Simulation summary

Calculations on the dilute point defect Zr_Ta in epsilon-tantalum mononitride (P-62m) with r2SCAN (remark: with a chemical potential of -1.69 eV for the replaced atom) yield a heat of solution from its element of -3.06 eV. Calculations on trigonal VCrGaN (P-3m1) with r2SCAN yield a field gradient Vzz (V) of -1.10 ×10²¹ V/m², a field gradient's asymmetry (V) of 0.66, a quadrupole coupling size (V) of 1.38 MHz, a highest NQR line (V) of 0.282 MHz, a field gradient Vzz (Cr) of -0.33 ×10²¹ V/m² and a field gradient's asymmetry (Cr) of 0.69. With r2SCAN, we obtain for orthorhombic YAg2Zn (Cmcm) a states at the Fermi level of 0.61 per eV per atom. With r2SCAN, we obtain for Rb4SCl2 (I41/amd) an electronic permittivity by r2SCAN of 2.60. Calculations on orthorhombic LaY4S6 (Cmcm) with r2SCAN yield a volume of 23 Å³/atom. Calculations on triclinic BaAu2SiO3Se (P1) with SevenNet-0 (machine-learned potential) yield a bulk modulus of 20 GPa. With r2SCAN, we obtain for Mo3Sn/ZrO2 (remark: a learned potential made the glass; this method failed a lab check: effective work function on HfO₂) an effective work function of 4.17 eV. With HSE06, we obtain for tetragonal Ti4O5 (I4/m) (-2% biaxial strain parallel to (001)) a volume of 10 Å³/atom. Calculations on negative charge carriers (e⁻) in rhombohedral NaCu3Te2 (R-3m) with r2SCAN + SOC (remark: The undoped crystal's own electrons and holes change the coefficient by 10 μV/K or more up to 10¹⁸ per cm³ at 600 K and up to 10¹⁹ at 900 K, and the second set's often at heavier doping and lower temperature too. Those values hang on the gap, and on giving electrons and holes the same relaxation time. r2SCAN usually makes a gap too narrow. HSE06 gives these bands a gap of 0.79 eV) yield a highest power factor over relaxation time (300 K) of 11 ×10¹⁰ W/(m K² s), a highest power factor over relaxation time (600 K) of 36 ×10¹⁰ W/(m K² s) and a highest power factor over relaxation time (900 K) of 67 ×10¹⁰ W/(m K² s). Calculations on rhombohedral Ba3In(BO3)3 (R-3) (evaluated at temperature T = 600 K) with r2SCAN yield a frequency below which heat is carried (50%) of 47 cm-1 and a frequency below which heat is carried (90%) of 105 cm-1. Calculations on orthorhombic KNa2AlP2 (Ibam) with r2SCAN+rVV10 yield a hole mass (along c) of 0.67 m_e, a hole mass (along a) of 1.3 m_e and a hole mass (along b) of 3.8 m_e. With r2SCAN, we obtain for Sr2PdPt4Ge3 (P-4m2) a mean Bader basin volume (Sr) of 17.4 Å³, a mean Bader basin volume (Pd) of 18.7 Å³, a mean Bader basin volume (Pt) of 23.7 Å³ and a mean Bader basin volume (Ge) of 16.2 Å³. Calculations on Y2ScAlC (P4/mmm) with r2SCAN yield a field gradient Vzz (Al) of -0.64 ×10²¹ V/m², a field gradient's asymmetry (Al) of 0.00, a quadrupole coupling size (Al) of 2.26 MHz, a highest NQR line (Al) of 0.678 MHz, a field gradient Vzz (C) of -0.26 ×10²¹ V/m² and a field gradient's asymmetry (C) of 0.00. With r2SCAN, we obtain for trigonal zinc antimonate (P-31m) a mean Bader basin volume (Zn) of 9.6 Å³, a mean Bader basin volume (Sb) of 8.9 Å³ and a mean Bader basin volume (O) of 12.9 Å³. With r2SCAN, we obtain for orthorhombic Pr2Ga (Pnma) a states at the Fermi level of 0.88 per eV per atom. With HSE06+D3, we obtain for hexagonal ScHAt2 (P63/mmc) a density of 7.495 g/cm³, a mean distance to the nearest neighbour of 2.647 Å, a lattice constant a of 3.875 Å, a lattice constant c of 15.88 Å and a mean distance from the Sc site to its 3 nearest neighbours of 2.237 Å. Calculations on PtN2O2 (R-3m) with MACE-MPA-0+D3(BJ) (machine-learned potential) yield a lowest optical phonon at the zone centre (negative if imaginary) of 44.72 cm⁻¹. Calculations on Fe on Hf's site in HfOS (P213) with r2SCAN with HSE06 band edges yield a unpaired electrons (charge 0) of 4, a unpaired electrons (charge -1) of 5, a unpaired electrons (charge -2) of 4 and a unpaired electrons (charge -3) of 3. Calculations on trigonal In3NAs2 (P3m1) with v2-sregTM yield a density of states within about 0.2 eV of the Fermi level of 0.123 states/eV per atom. Calculations on rhombohedral ordered Sn0.5Ge2.5C (R3m) (-1.5% biaxial strain parallel to (0001)) with r2SCAN yield a lowest optical phonon at the zone centre (negative if imaginary) of 53.64 cm⁻¹. With r2SCAN, we obtain for orthorhombic La3RhPd2In2Sn (Amm2) an elastic constant (C44) of 27.6 GPa, an elastic constant (C55) of 33.4 GPa and an elastic constant (C66) of 38.6 GPa. With r2SCAN+DMFT at 600 K with a fixed double counting, paramagnetic, we obtain for orthorhombic ZrFe2Co2Si2 (Pnnm) (double counting: fixed, bands: r2scan, kelvin: 600) a paramagnet's gap by DMFT of 0.0 eV, a paramagnet's largest lasting local moment along one axis by DMFT of 1.16 μB and a largest instantaneous local moment along one axis by DMFT of 2.04 μB. With r2SCAN, we obtain for orthorhombic Np3Rh4P4 (Immm) a magnetisation of 0.24 T and a spin polarisation at Fermi level of 8 %. Calculations on Co substituting for Hf in HfO2 (P42/nmc) (25% Co) with HSE06 yield a lattice constant a of 3.537 Å, a lattice constant c of 5.213 Å, a mean distance from the doped site to its 4 nearest neighbours of 1.801 Å and a change in volume per atom of -1.670 %.